r2SCAN+U run on FeAs3O9 (Cc), at 300 K finished: single-grain lattice thermal conductivity κ_l (a axis, 100 nm grain) = 1.9 W/m·K, κ_L along b in a single 100 nm grain = 1.7 W/m·K, single-grain lattice thermal conductivity κ_l (c axis, 100 nm grain) = 1.6 W/m·K
r2SCAN run on SnEuF7 (P21), at 300 K finished: single-grain lattice thermal conductivity κ_l (a axis, 100 nm grain) = 0.87 W/m·K, κ_L along b in a single 100 nm grain = 1.0 W/m·K, single-grain lattice thermal conductivity κ_l (c axis, 100 nm grain) = 0.82 W/m·K
r2SCAN+rVV10 run on SnAlCuSe4 (I-4), at 300 K finished: single-grain lattice thermal conductivity κ_l (a axis, 100 nm grain) = 2.4 W/m·K, κ_L along b in a single 100 nm grain = 2.4 W/m·K, single-grain lattice thermal conductivity κ_l (c axis, 100 nm grain) = 2.8 W/m·K
r2SCAN run on Zr3Y4O12 (P-1), at 300 K finished: single-grain lattice thermal conductivity κ_l (a axis, 100 nm grain) = 4.1 W/m·K, κ_L along b in a single 100 nm grain = 4.6 W/m·K, single-grain lattice thermal conductivity κ_l (c axis, 100 nm grain) = 3.6 W/m·K